Au3Pd (space group Fmmm, orthorhombic)
functional: HISS
volume of the conventional unit cell (Z = 4): 269.0 Å³
volume per atom: 16.81 Å³